Simulation summary

sodium plutonium chloride Na2PuCl5 (Cmcm) by r2SCAN+U -> cell volume (Z = 4) 1004 Å³
Ba3GeO (Pm-3m) by r2SCAN -> unit cell volume 155.2 Å³, number of formula units Z 1
Ru-Ni-Al compound RuNiAl2 (P4/mmm) by PBE -> unit cell volume (4 atoms) 51.64 Å³
InAsS3Se (P1) by HSE06 -> conventional cell volume (6 atoms) 167.6 Å³, volume per atom 27.93 Å³
potassium calcium platinum phosphide KCaPt2P2 (P-6m2) by PBE -> volume of the unit cell (Z = 1) 135.1 Å³
nickel platinum nitride Ni3PtN (Pm-3m) by PBEsol -> unit cell volume (Z = 1) 52.61 Å³
NaRb2NF6 (Fm-3m) by LDA -> unit cell volume (Z = 4) 520.0 Å³
SiSe2 (silicon diselenide) (I-42d) by r2SCAN -> unit-cell volume 317.1 Å³, number of atoms in the cell 12
copper mercury thallium telluride CuHg2TlTe4 (Cm) by MACE-MPA-0 (machine-learned potential) -> cell volume V (Z = 2) 554.1 Å³
AgNO2 (Imm2) by optB88-vdW -> cell volume V (Z = 2) 107.4 Å³
Rh-Ag-Au compound RhAg2Au8 (C2/m) by r2SCAN -> unit cell volume (22 atoms) 376.4 Å³
Sc3Ga2N5 (C2/m) by PET-OMAD-S+D3(BJ) (machine-learned potential) -> conventional cell volume (20 atoms) 205.3 Å³
Hf-Co-Pd compound HfCoPd2 (P4/mmm) by r2SCAN -> volume of the unit cell 59.60 Å³, number of formula units Z 1
ruthenium silicide RuSi2 (Fm-3m) by PBE -> cell volume V (12 atoms) 183.8 Å³
ideal β-cristobalite silica by PBEsol -> unit-cell volume 410.2 Å³, number of formula units Z 8
In2ZnN (Cmcm) by PET-MAD-S 1.6 (machine-learned potential) -> cell volume 269.5 Å³, number of atoms in the cell 16
Ba-Pt compound BaPt (Cmcm) by r2SCAN -> cell volume V (8 atoms) 236.7 Å³
Ta2CrPt9 (P4/mmm) by r2SCAN -> cell volume 185.6 Å³, number of atoms in the cell 12
Mn-Al compound Mn2Al5 (P4/mbm) by PBE -> unit cell volume (14 atoms) 208.2 Å³
Ti-Mn-Fe-Pd compound Ti8MnFe5Pd2 (I4/mmm) by PBEsol -> cell volume 421.5 Å³, number of atoms in the cell 32
barium strontium palladium telluride Ba3SrPd4Te4 (C2) by PBEsol -> volume of the conventional unit cell 670.0 Å³, number of formula units Z 2
CdSnSSe (Pm) by rev-vdW-DF2 -> conventional cell volume 193.7 Å³, number of formula units Z 2
Bi31GdO16Se32 (P1) by r2SCAN+rVV10 -> cell volume V 1933 Å³, number of formula units Z 1
Ti2CO6 (C222) by PBEsol -> unit cell volume 271.6 Å³, number of formula units Z 2
K3Cu2InF9 (C2/m) by r2SCAN -> cell volume V 435.0 Å³, number of atoms in the cell 30, volume per atom 14.50 Å³
magnesium lead selenide MgPb2Se3 (P-3m1) by HISS+SOC -> volume of the conventional unit cell (6 atoms) 156.6 Å³, volume per atom 26.10 Å³
barium bismuth nitride Ba3BiN (R3m) by r2SCAN+rVV10 -> volume of the conventional unit cell (hexagonal axes) 502.0 Å³, number of atoms in the cell 15
chalcopyrite silver indium selenide (I-42d) by PBEsol -> cell volume (16 atoms) 435.8 Å³, volume per atom 27.23 Å³
Cd3Pb3Se2STe3 (Cm) by PBE -> cell volume 689.6 Å³, number of atoms in the cell 24
hafnium zirconium nitride Hf4ZrN5 (Immm) by r2SCAN -> unit cell volume 232.0 Å³, number of atoms in the cell 20
ErFeO3 (erbium orthoferrite) (Pnma) by r2SCAN+rVV10 -> cell volume V (20 atoms) 217.6 Å³
Si3C2Ge (P63mc) by PET-OMat-S (machine-learned potential) -> volume of the unit cell (12 atoms) 158.4 Å³